Computed values

Compound & Space group & Functional & Result \\
\hline
Al2Ir2Sr & I4/mmm & r2SCAN meta-GGA & iridium 5d occupation number per atom 8.4; centroid of the occupied Ir 5d PDOS (EF = 0) -2.83 eV; aluminum 3p occupation number per atom 2.1; centroid of the occupied Al 3p PDOS (EF = 0) -3.80 eV \\
Na3Mg2PaTe6 & C2/m & r²SCAN+rVV10 & protactinium 6d occupation number per atom 2.8; protactinium 5f occupation number per atom 1.7; normalized first moment of the occupied Pa 5f projected density of states about the VBM -0.76 eV; tellurium 5s occupation number per atom 1.8; normalized first moment of the occupied Te 5s projected density of states about the VBM -9.99 eV; tellurium 5p occupation number per atom 4.9 \\
CoMgSi3 & Cmmm & r2SCAN meta-GGA & cobalt 3d occupation number per atom 8.2; centroid of the occupied Co 3d PDOS (EF = 0) -2.24 eV; silicon 3p occupation number per atom 3.0; centroid of the occupied Si 3p PDOS (EF = 0) -4.07 eV \\
FeSnF4 & P21/c & r²SCAN+U & fluorine 2p occupation number per atom 5.7; normalized first moment of the occupied F 2p projected density of states about the VBM -5.19 eV \\
Mg4Ni2Sn5 & P2/m & r2SCAN meta-GGA & nickel 3d occupation number per atom 9.1; centroid of the occupied Ni 3d PDOS (EF = 0) -1.70 eV; tin 5s occupation number per atom 1.7; centroid of the occupied Sn 5s PDOS (EF = 0) -7.23 eV; tin 5p occupation number per atom 3.0; centroid of the occupied Sn 5p PDOS (EF = 0) -3.18 eV \\
AgB2Ca2Rh5 & P4/mbm & r2SCAN meta-GGA & rhodium 4d occupation number per atom 8.5; centroid of the occupied Rh 4d PDOS (EF = 0) -2.41 eV; silver 4d occupation number per atom 9.8; centroid of the occupied Ag 4d PDOS (EF = 0) -4.46 eV; boron 2p occupation number per atom 2.4; centroid of the occupied B 2p PDOS (EF = 0) -4.13 eV \\
Co3Si2Ti2 & R3m & r2SCAN meta-GGA & titanium 3d occupation number per atom 2.9; centroid of the occupied Ti 3d PDOS (EF = 0) -2.54 eV; cobalt 3d occupation number per atom 8.0; centroid of the occupied Co 3d PDOS (EF = 0) -2.31 eV; silicon 3p occupation number per atom 3.2; centroid of the occupied Si 3p PDOS (EF = 0) -3.94 eV \\
Eu3GdO16V4 & C222 & r2SCAN meta-GGA & europium 5d occupation number per atom 1.1; normalized first moment of the occupied Eu 5d projected density of states about the VBM -2.74 eV; europium 4f occupation number per atom 6.1; normalized first moment of the occupied Eu 4f projected density of states about the VBM -0.85 eV; gadolinium 5d occupation number per atom 1.1; normalized first moment of the occupied Gd 5d projected density of states about the VBM -2.70 eV \\